Computed values

* CsMgCl₃ (caesium magnesium chloride) in P6₃/mmc: r²SCAN+rVV10 formation energy relative to the convex hull 0.0 meV per atom, cohesive energy 3.66 eV per atom, mass density 3.19 g cm⁻³ [observed: density = 3.09 g/cm³ (hexagonal, CsNiCl3 type, single crystal, X-ray density)]
* CuRbSbCl₆ in P1: r²SCAN+rVV10 formation energy relative to the convex hull 56 meV per atom, cohesive energy 2.98 eV per atom, mass density 3.37 g cm⁻³, formation energy per atom including spin-orbit coupling -1.237 eV per atom
* RbGd2CuSeS3 in Cmcm: r²SCAN formation energy relative to the convex hull 5 meV per atom, cohesive energy 4.86 eV per atom, mass density 5.37 g cm⁻³
* Na3Sr2US6 in C2/m: r²SCAN+rVV10 formation energy relative to the convex hull 0.0 meV per atom, cohesive energy 4.53 eV per atom, mass density 3.85 g cm⁻³, formation energy per atom including spin-orbit coupling -1.892 eV per atom
* NpBiBa₂O₆ in C2/m: r²SCAN formation energy relative to the convex hull 28 meV per atom, cohesive energy 5.57 eV per atom, mass density 7.96 g cm⁻³, formation energy per atom including spin-orbit coupling -2.757 eV per atom
* NbSr₃N₃ in P6₃/m: r²SCAN formation energy relative to the convex hull 80 meV per atom, cohesive energy 4.77 eV per atom, mass density 4.46 g cm⁻³
* Ag5Co2F12 in C2/m: r²SCAN+U formation energy relative to the convex hull 21 meV per atom, mass density 5.44 g cm⁻³
* ordered Hg₀.₅Zn₀.₅O in Pna2₁: r²SCAN formation energy relative to the convex hull 87 meV per atom, cohesive energy 2.84 eV per atom, mass density 7.80 g cm⁻³, formation energy per atom including spin-orbit coupling -0.936 eV per atom